Computed values

We ran DFT (r2SCAN) on ferroelectric LiTaO3 and found that its Fröhlich-model mass m* of valence-band holes is 3.1 m0 and its Fröhlich effective mass for electrons is 1.4 m0.
When tetragonal W2CoRh in I4/mmm is calculated with DFT (r2SCAN), the W 5d contribution to N(EF) in states per eV per W atom is 0.49, the Co 3d contribution to N(EF) in states per eV per Co atom is 0.55 and the Rh 4d contribution to N(EF) in states per eV per Rh atom is 0.34.
When TiNb4N5 in C2/m is calculated with DFT-LDA (remark: doubtful: it includes the strain energy of another functional's geometry), the E_form is -1.6 eV/atom.
When tetragonal ZnBr2 in I4_1/acd is calculated with hybrid DFT (HSE06) (remark: it relaxed far from the starting structure), the computed band gap is 4.8 eV.
We ran DFT-LDA on CaZrO3 in R3c and found that its softest optical mode frequency at q = 0 (negative if unstable) is 186.3 cm⁻¹.
When hexagonal Y3RhPt2In3 in P-62m is calculated with DFT (r2SCAN), the average imaginary part of the interband relative permittivity (800–2500 nm) is 29.
When monoclinic Co4Al5Si in C2/m is calculated with DFT (r2SCAN), the width of the hyperbolic frequency range is 0.00 eV and the average imaginary part of the interband relative permittivity (800–2500 nm) is 32.
When tetragonal Ca2CuFeO3Se in P4/nmm is calculated with r2SCAN shifted to the HSE06 gap, the n∞ is 2.34, the ε_inf is 5.46, the n(589 nm) is 2.49, the long-wavelength birefringence is 0.040, the birefringence Δn at 589 nm is 0.058 and the direct optical absorption onset E_onset at 1 μm⁻¹ is 2.37 eV.
We ran DFT (r2SCAN) on orthorhombic Sr2ZnO3 in Immm and found that its cell volume per atom is 15 Å³ per atom.
When monoclinic PdAuGa2 in C2/m is calculated with DFT (r2SCAN), the density of states at the Fermi energy is 0.37 per eV per atom.
We ran sX-LDA on hexagonal diamond Si in P6_3/mmc ([11-20], [0001] shear strain component = +0.75%) (remark: doubtful) and found that its electron band mass is 0.26 m0. When unstrained Si (phase not stated) is measured, the electron mass is 0.19 m_e (smallest effective mass).
We ran DFT (PBEsol) on monoclinic ZnTiF6 in C2/m (remark: doubtful) and found that its electron band mass is 8.16 m0.
We ran DFT (r2SCAN) on monoclinic Na5AgF6 in C2/m and found that its computed band gap is 3.3 eV.
We ran r2SCAN+rVV10 on a film of cubic Nb(100) on orthorhombic SrY2O4(001) and found that its shortest distance across the interface is 2.05 angstrom and its interface dipole barrier is 1.60 eV.
We ran r2SCAN with the coupling to phonons on hexagonal LiAgGe in P6_3/mmc (spin-orbit: if heavy) and found that its r2SCAN electronic specific heat coefficient γ, including any spin-orbit correction is 3.92 mJ/(mol K²).
We ran DFT (r2SCAN) on Mg3Cd2ZnSe6 in P-4m2 and found that its electron band mass is 0.17 m0.
We ran r2SCAN+U on triclinic Li6Ni5O10 in P-1 and found that its magnetic moment per atom is 0.3 μB/atom.
We ran DFT (r2SCAN) on monoclinic Pd8AuIn2 in C2/m (remark: metallic, and in good metals electrons carry most of the heat) and found that its K/μ is 3.37, its P-wave velocity VP is 4.29 km/s, its transverse wave speed cT is 1.98 km/s, its mean sound speed is 2.23 km/s, its Debye temperature is 263 K and its κ_min is 0.72 W/(m·K).
When Cs3TiCl7 in P4/mbm is calculated with r2SCAN+rVV10, the convex hull distance ΔE_hull is 32 meV per atom, the cohesive energy (E_coh) is 3.72 eV/atom and the mass per unit volume is 3.31 g/cm^3.
When monoclinic Se2S in C2 (at 300 kelvin) is calculated with r2SCAN+rVV10, the single-grain lattice thermal conductivity κl (a axis, 100 nm grain) is 0.78 W/(m·K), the phonon thermal conductivity in the b direction inside one 100 nm grain is 0.62 W/(m·K) and the c-axis lattice thermal conductivity of a single 100 nm grain is 3.2 W/(m·K).
We ran vdW-DF2 on tetragonal Na2MgSbH in P4/mmm and found that its cell volume per atom is 21 Å³ per atom.
We ran DFT (r2SCAN) on monoclinic Pd4CuSb in C2/m and found that its Re εr at 633 nm wavelength is -8.0 and its ε2 at 633 nm is 16.
When monoclinic Tl2PuI2Br4 in C2/m is calculated with r2SCAN+U, the Vzz at the Br nucleus is 7.35 ×10²¹ V/m², the asymmetry parameter η of the Br EFG tensor is 0.12, the modulus of the bromine nuclear quadrupole coupling e²Qq/h is 54.9 MHz and the highest nuclear quadrupole resonance frequency of bromine is 27.5 MHz.
When a film of orthorhombic AuSn4(010) on cubic FeSi(100) is calculated with r2SCAN+rVV10, the shortest distance across the interface is 2.51 angstrom and the interface dipole barrier is -0.239 eV.
We ran HSEsol on tetragonal SrCa2NP in P4/mmm and found that its computed lowest direct band-gap energy E_dir is 1.116 eV.
When monoclinic AgBi2F8 in C2/m is calculated with SevenNet-0 (machine-learned potential), the softest optical mode frequency at q = 0 (negative if unstable) is 31.63 cm⁻¹.
When a-Si0.82Zr0.18O0.49N is calculated with r2SCAN+rVV10 (remark: a learned potential made the glass), the mass density ρm is 3.426 g/cm^3, the elastic modulus (E) is 174.103 GPa, the mean cation coordination number is 4.290, the average distance between bonded atoms is 1.815 angstrom and the formation energy per atom (E_form) is -1.736 eV/atom.
We ran DFT (r2SCAN) on SrCa(CO3)2 in C2/c and found that its K/μ is 2.52, its P-wave velocity VP is 5.81 km/s, its transverse wave speed cT is 2.96 km/s, its mean sound speed is 3.32 km/s, its Debye temperature is 425 K and its κ_min is 1.2 W/(m·K).
When orthorhombic LaIrIn2(001) surface in Cmcm (film thickness 12.2 Å) is calculated with DFT (PBEsol), the work function is 3.9 eV.
When an O vacancy (V_O) in Ruddlesden–Popper Ba3Sn2O7 (site multiplicity 2, Wyckoff letter b, coordinates 0, 0, 0.5) is calculated with r2SCAN with HSE06 band edges (remark: further charges may be stable), the spectral width of the emission at T = 300 K (h⁺ capture, initial q = +1) is 0.56 eV.
We ran r2SCAN+rVV10 with HSE06 band edges on the Mg2SiO4(100)–Ta(110) interface and found that its n-SBH is 2.55 eV.
When the Cl-vacancy pair (Cl_S–V_S) in zinc-blende ZnS is calculated with DFT (r2SCAN), the metastable (2+/3+) thermodynamic transition level above the valence band edge is 1.02 eV and the metastable (+/2+) thermodynamic transition level above the valence band edge is 0.27 eV.